* CoHf3Sb2Ti3 in P-62m, No. 189, same cell size and shape as Hf3Zr3CoSb2: PET-OMat-S (machine-learned potential) Voigt–Reuss–Hill shear modulus 43.15 GPa, Hill-averaged Young's modulus 109.8 GPa, C11 152.0 GPa, C12 62.16 GPa, C13 53.07 GPa, C33 100.3 GPa